Simulation summary

- RhTeS [P21/c]: DFT (r2SCAN) number of electrons in occupied 4d states per Rh atom 8.1, DOS-weighted average of E − EF over occupied Rh 4d states -3.38 eV, number of electrons in occupied 5s states per Te atom 1.8, DOS-weighted average of E − EF over occupied Te 5s states -12.43 eV, number of electrons in occupied 5p states per Te atom 3.9, DOS-weighted average of E − EF over occupied Te 5p states -4.46 eV
- NbOF3 [Cmcm]: r2SCAN+rVV10 number of electrons in occupied 4d states per Nb atom 2.3, Nb 4d-band center vs. VBM (occupied states) -3.59 eV, number of electrons in occupied 2p states per O atom 4.7, O 2p-band center vs. VBM (occupied states) -1.88 eV, number of electrons in occupied 2p states per F atom 5.5, F 2p-band center vs. VBM (occupied states) -2.40 eV
- C18H15CrNO3 [P-1]: r2SCAN+rVV10 number of electrons in occupied 2p states per N atom 3.6, N 2p-band center vs. VBM (occupied states) -3.90 eV, number of electrons in occupied 1s states per H atom 0.7, H 1s-band center vs. VBM (occupied states) -6.07 eV, number of electrons in occupied 3d states per Cr atom 5.3, Cr 3d-band center vs. VBM (occupied states) -1.32 eV
- V4Zn4Cs2O15 [C2/c]: DFT (r2SCAN) number of electrons in occupied 2p states per O atom 5.0, O 2p-band center vs. VBM (occupied states) -2.10 eV